{"compound": "Ti2Pd2InBi", "space_group": "I-42d", "system": "(101) surface, ending in half a plane of Pd over TiBi, Pd and TiIn", "method": "r2SCAN", "unoccupied surface-state position below the conduction band edge [eV]": 0.16, "direction-averaged surface stress (tensile positive) [N/m]": 1.6}
{"compound": "Ba6Y2W3O18", "space_group": "R-3m", "system": "(01-12) surface, ending in Y over BaO", "method": "r2SCAN", "unoccupied surface-state position below the conduction band edge [eV]": 1.08, "direction-averaged surface stress (tensile positive) [N/m]": 0.4}